Computed values

A15 Nb3Au
functional: GGA-PBEsol
volume of the unit cell (8 atoms): 138.1 Å³

CdO (space group P63/mmc)
functional: GGA-PBEsol
volume of the unit cell (Z = 2): 60.64 Å³

Ta2CGe (space group R-3m)
functional: r²SCAN
volume of the unit cell (hexagonal axes): 173.1 Å³
number of formula units Z: 3
volume per atom: 14.43 Å³

Ti2FeH2 (space group I4/mmm)
functional: r²SCAN
volume of the unit cell (10 atoms): 93.59 Å³
volume per atom: 9.359 Å³

PuCo2 (space group Fd-3m)
functional: MACE-MPA-0 (machine-learned potential)
volume of the unit cell: 358.5 Å³
number of atoms in the cell: 24
volume per atom: 14.94 Å³

CuAlTeSe (space group Cc)
functional: HSEsol
volume of the unit cell: 382.4 Å³
number of atoms in the cell: 16

Cs2VCl4 (space group I4/mmm)
functional: r²SCAN+U+rVV10
volume of the unit cell (14 atoms): 427.0 Å³
volume per atom: 30.50 Å³

Y2Sc3AlN6 (space group C2/m)
functional: LDA
volume of the unit cell: 276.1 Å³
number of atoms in the cell: 24
volume per atom: 11.50 Å³

Ba2ZrTiO6 (space group P4/mmm)
functional: MACE-MPA-0 (machine-learned potential)
volume of the unit cell: 143.1 Å³
number of formula units Z: 1
volume per atom: 14.31 Å³

Ag3F8 (space group P-1)
functional: r²SCANh
volume of the unit cell (Z = 1): 154.8 Å³

NiAu4 (space group I4/m)
functional: HSE
volume of the unit cell (Z = 2): 161.7 Å³

Cd4HgSTe4 (space group R3m)
functional: PET-OMAD-S (machine-learned potential)
volume of the unit cell (hexagonal axes, 30 atoms): 968.8 Å³